First-principles data

## AlWMo2 (P4/mmm)
DFT-HSE06 results
volume of the conventional unit cell (4 atoms): 61.26 Å³

## Al4ZrNb (F-43m)
DFT-PBEsol results
volume of the conventional unit cell: 394.6 Å³
number of formula units Z: 4

## YCuSi (P4/nmm)
DFT-r2SCAN results
volume of the conventional unit cell (Z = 2): 110.0 Å³
volume per atom: 18.33 Å³

## CuSc2Ge (P2_1/m)
DFT-r2SCAN results
volume of the conventional unit cell (Z = 2): 147.4 Å³